Simulation summary

When Hg2Te [No. 191] is calculated with r2SCAN+rVV10, the net moment is 0.00 μB/formula unit.
When BiCdSrH [No. 166] is calculated with r2SCAN, the net moment is 0.00 μB/formula unit.
We ran r2SCAN on TaCaS3 [No. 63] and found that its net moment is 0.2 μB/formula unit.
When SnNa4Te4 [No. 114] is calculated with PBE, the net moment is 0.00 μB/formula unit.
When CuAg2PS4 [No. 113] is calculated with HSE06, the net moment is 0.00 μB/formula unit.
We ran r2SCAN on Y2Cu2I [P-6m2] and found that its net moment is 0.00 μB/formula unit.
When OI-HfO2 is calculated with r2SCAN, the net moment is 0.00 μB/formula unit.
When PbRh2Th [No. 225] is calculated with PBEsol, the net moment is 0.00 μB/formula unit.
We ran HSE06+D3 on β-TiCl3 and found that its net moment is 0.00 μB/formula unit.
When Rh3CeB2 [No. 191] is calculated with r2SCAN (remark: the magnetic order is undecided), the net moment is 0.93 μB/formula unit.
We ran r2SCAN+rVV10 on Sr7Pt4Ag2Sb6Cl2 [R-3m] and found that its net moment is 0.00 μB/formula unit.
We ran HSE06 on AgSCN [No. 160] and found that its net moment is 0.00 μB/formula unit.
When Ba2LuBiO6 [R-3] is calculated with r2SCAN+rVV10, the net moment is 0.00 μB/formula unit.
When TiVPt4 [Pmmm] is calculated with PBEsol, the net moment is 0.00 μB/formula unit.
We ran r2SCAN on TaBa2N3 [No. 36] and found that its net moment is 0.00 μB/formula unit.
We ran r2SCAN on InIrRhZr [No. 216] and found that its net moment is 0.5 μB/formula unit.